| formula | space group | method | result |
|---|---|---|---|
| PuRhIrGe₂ | I4̄m2, No. 119 | r2SCAN | net magnetization 0.72 T; spin polarisation P(E_F) 30 % |
| Ba2Pd4Sn3As | P-4m2 | r2SCAN | bandgap calculated with spin–orbit coupling (SOC) 0.00 eV |